First-principles data

SrV(BO3)2 (space group P-1) / r2SCAN+U / mean Bader basin volume (Sr): 16.8 Å³ / mean Bader basin volume (V): 6.8 Å³ / mean Bader basin volume (B): 1.6 Å³ / mean Bader basin volume (O): 14.1 Å³
NbV3W2 (space group Cmmm) / DFT-r2SCAN / mean Bader basin volume (Nb): 16.5 Å³ / mean Bader basin volume (V): 11.0 Å³ / mean Bader basin volume (W): 19.7 Å³
hexagonal Sc4C2AsS (space group #187) / DFT-r2SCAN / mean Bader basin volume (Sc): 10.0 Å³ / mean Bader basin volume (C): 18.1 Å³ / mean Bader basin volume (As): 27.3 Å³ / mean Bader basin volume (S): 23.3 Å³
monoclinic C7H5Cl6OSb (space group #11) / r2SCAN+rVV10 / mean Bader basin volume (Sb): 11.9 Å³ / mean Bader basin volume (H): 6.4 Å³ / mean Bader basin volume (C): 10.7 Å³ / mean Bader basin volume (O): 14.7 Å³ / mean Bader basin volume (Cl): 31.0 Å³
tetragonal Fe5V4Ta (space group #123) / DFT-r2SCAN / mean Bader basin volume (Ta): 15.1 Å³ / mean Bader basin volume (V): 10.7 Å³ / mean Bader basin volume (Fe): 14.5 Å³
orthorhombic InRuLa2 (space group #38) / DFT-r2SCAN / mean Bader basin volume (La): 25.9 Å³ / mean Bader basin volume (Ru): 27.3 Å³ / mean Bader basin volume (In): 32.3 Å³
monoclinic Cd2Rb2TeSe2 (space group #12) / r2SCAN+rVV10 / mean Bader basin volume (Rb): 29.5 Å³ / mean Bader basin volume (Cd): 22.5 Å³ / mean Bader basin volume (Te): 50.9 Å³ / mean Bader basin volume (Se): 38.9 Å³
orthorhombic Na4BeN6H12 (space group #43) / DFT-r2SCAN / mean Bader basin volume (Na): 8.8 Å³ / mean Bader basin volume (Be): 1.5 Å³ / mean Bader basin volume (N): 18.8 Å³ / mean Bader basin volume (H): 5.0 Å³
triclinic Al2Zn3Ag7 (space group #2) / DFT-r2SCAN / mean Bader basin volume (Ag): 19.3 Å³ / mean Bader basin volume (Zn): 14.2 Å³ / mean Bader basin volume (Al): 10.9 Å³
monoclinic RhNi2V2 (space group #12) / DFT-r2SCAN / mean Bader basin volume (V): 9.9 Å³ / mean Bader basin volume (Ni): 12.3 Å³ / mean Bader basin volume (Rh): 16.6 Å³
monoclinic scandium tungstate (space group #13) / DFT-r2SCAN / mean Bader basin volume (Sc): 8.6 Å³ / mean Bader basin volume (W): 8.9 Å³ / mean Bader basin volume (O): 13.4 Å³
Pd3ZnAl2 (space group P4/mmm) / DFT-r2SCAN / mean Bader basin volume (Pd): 20.2 Å³ / mean Bader basin volume (Zn): 11.7 Å³ / mean Bader basin volume (Al): 6.3 Å³